Computed values

triclinic Bi₁₁O₁₆(PO₄) (space group P1) by r2SCAN → unit cell volume (Z = 1) 541.4 Å³, volume per atom 16.92 Å³
Zr4AlPb (space group P-6m2) by PBEsol → unit cell volume 126.7 Å³, number of formula units Z 1
orthorhombic CrCl₂ (space group Pnnm) by BEEF-vdW → unit cell volume 153.8 Å³, number of formula units Z 2
tetragonal Ag₂CuTaTe₄ (space group P4̄2m) by PBEsol → unit cell volume 232.7 Å³, number of atoms in the cell 8
wurtzite GaN by PBE → unit cell volume (Z = 2) 48.60 Å³
tetragonal AlIn (space group P4/mmm) by PBEsol → unit cell volume 42.41 Å³, number of formula units Z 1, volume per atom 21.21 Å³
tetragonal WMo₇ (space group I4/mmm) by r2SCAN → unit cell volume 250.9 Å³, number of formula units Z 2, volume per atom 15.68 Å³
rhombohedral BiNi₂ScO₆ (space group R3) by r2SCAN+U → unit cell volume (hexagonal axes, Z = 3) 340.8 Å³, volume per atom 11.36 Å³
tetragonal AgCuCdGeS₄ (space group I4̄) by PET-MAD-S 1.6 (machine-learned potential) → unit cell volume (16 atoms) 340.9 Å³, volume per atom 21.31 Å³
Na3Ca2TaO6 (space group Fddd) by r2SCAN → unit cell volume (Z = 8) 1218 Å³
tetragonal MnPd₅Ge (space group P4/mmm) by r2SCAN → unit cell volume (7 atoms) 108.5 Å³
orthorhombic Cu₂GeTeSe₂ (space group Cmc2₁) by r2SCAN → unit cell volume 556.7 Å³, number of atoms in the cell 24, volume per atom 23.20 Å³
trigonal Co₃BeSi₂ (space group P3̄m1) by PBE → unit cell volume 60.30 Å³, number of atoms in the cell 6
rhombohedral Li₄RuGa₂ (space group R3̄m) by r2SCAN → unit cell volume (hexagonal axes) 305.8 Å³, number of formula units Z 3, volume per atom 14.56 Å³
rhombohedral TlAgO₂ (space group R3̄m) by HSE06 → unit cell volume (hexagonal axes) 194.5 Å³, number of formula units Z 3
palmierite-type Sr₃V₂O₈ by PBE0 → unit cell volume (hexagonal axes) 549.5 Å³, number of atoms in the cell 39
tetragonal Ca₅Pt₂Cd (space group I4/mcm) by r2SCAN → unit cell volume (Z = 4) 894.7 Å³
hexagonal RuTiCN (space group P6₃mc) by MACE-MPA-0 (machine-learned potential) → unit cell volume (8 atoms) 78.49 Å³
CdZn2Se3 (space group P31m) by r2SCAN+D3(BJ)-ATM → unit cell volume 292.3 Å³, number of atoms in the cell 12
Li3SbS4 (space group I-42m) by HSE06 → unit cell volume 348.6 Å³, number of formula units Z 2
wurtz-stannite Cu₂HgSiSe₄ by r2SCAN → unit cell volume 360.5 Å³, number of atoms in the cell 16
monoclinic TiGeSi (space group P2/c) by PET-OMat-S (machine-learned potential) → unit cell volume 181.8 Å³, number of atoms in the cell 12, volume per atom 15.15 Å³
monoclinic Pd₂Ag₄Au₃ (space group C2/m) by r2SCAN → unit cell volume (Z = 2) 301.7 Å³
orthorhombic HfGe (space group Cmcm) by r2SCAN → unit cell volume (8 atoms) 144.9 Å³, volume per atom 18.11 Å³
cubic CaYIr₄ (space group F4̄3m) by r2SCAN → unit cell volume 427.2 Å³, number of formula units Z 4
trigonal Li₅SCl₃ (space group P3m1) by r2SCAN+rVV10 → unit cell volume 168.4 Å³, number of formula units Z 1, volume per atom 18.71 Å³
MgO (space group Fm-3m) by PBEsol → unit cell volume (Z = 4) 74.60 Å³, volume per atom 9.325 Å³
BaB6 (space group Pm-3m) by optB88-vdW → unit cell volume (7 atoms) 77.56 Å³
tetragonal CaPdPtAu₄ (space group I4̄m2) by MACE-MPA-0 (machine-learned potential) → unit cell volume 268.0 Å³, number of atoms in the cell 14
orthorhombic LaThPbSb (space group Pmm2) by PBEsol → unit cell volume (Z = 6) 793.0 Å³, volume per atom 33.04 Å³
Ca4SeTe3 (space group Cmmm) by PBEsol → unit cell volume 476.1 Å³, number of formula units Z 2
orthorhombic K₂AgTaS₄ (space group Fddd) by r2SCAN+rVV10 → unit cell volume (Z = 8) 1725 Å³, volume per atom 26.96 Å³